* pyrite-type CdSe2 (Pa-3): r²SCANh net magnetic moment per f.u. 0.00 μB
* Mg3Mn2HgTe6 (P3m1, trigonal): HSE06 (remark: not the ground state) net magnetic moment 10.00 μB per formula unit
* Cu2Co2Cl6IBr (P1, triclinic): HSE06 (remark: another spin order may be lower) magnetic moment 8.00 μB/formula unit
* LiCr5Se8 (C2/m): r²SCAN magnetic moment per formula unit 15.00 μB
* Ti2FeCo3Ge2 (Pn-3m, cubic): r²SCAN (remark: the magnetic order is undecided) magnetic moment 3.00 μB/formula unit
* MnThN2 (P4/mmm, tetragonal): r²SCAN magnetic moment per formula unit 0.00 μB
* DyCuOSe (P4/nmm): PBEsol (remark: other calculations of this phase find no net moment) total spin moment 5.00 μB/formula unit
* NaLiAs2S4 (P1, triclinic): r²SCAN+rVV10 total magnetic moment per formula unit 0.00 μB
* BaZrO3 (Imma, orthorhombic): r²SCAN net moment per formula unit 0.00 μB
* CoV2Si2 (P4/mbm, tetragonal): r²SCAN (remark: another spin order may be lower) net moment per formula unit 1.74 μB
* CsHgSiTe3 (P-1, triclinic): r²SCAN+rVV10 magnetic moment per formula unit 0.00 μB
* Na2Al3AsTe4 (P1): HSEsol net magnetic moment 0.00 μB per formula unit
* HfMnCu3Zn (R3m): HSE06 (remark: not the ground state) magnetic moment per formula unit 4.04 μB
* LuPd2Ge2 (I4/mmm, tetragonal): r²SCAN+rVV10 magnetic moment per formula unit 0.00 μB
* ZrNiPd2 (P6_3/mmc, hexagonal): r²SCAN total magnetic moment per formula unit 0.00 μB
* ZrPt (Cmcm, orthorhombic): PBE total spin moment per formula unit 0.00 μB
* Ca2PtN2 (C2/m, monoclinic): r²SCAN+rVV10 total magnetic moment 0.00 μB/formula unit
* (NS2F4)(AsF6) (P2_1, monoclinic): r²SCAN total spin moment 0.00 μB/formula unit
* BaSrZr2O6 (I-42m, tetragonal): r²SCAN magnetic moment 0.00 μB per formula unit
* Sr4MoO6 (C2/c): r²SCAN+U total magnetic moment 0.00 μB per formula unit
* Cs2KNiF6 (Fm-3m, cubic): TM net magnetic moment 1.0 μB/formula unit
* CuGaO3 (R3c, rhombohedral): r²SCAN net moment per formula unit 0.00 μB
* Ru4GeSi (P-6m2, hexagonal): r²SCAN (remark: another spin order may be lower) net magnetic moment per f.u. 2.45 μB
* Pb2(VO)3(SeO3)5 (Pnma, orthorhombic): HSE06 (remark: in its own antiferromagnetic order) magnetic moment 0.00 μB/formula unit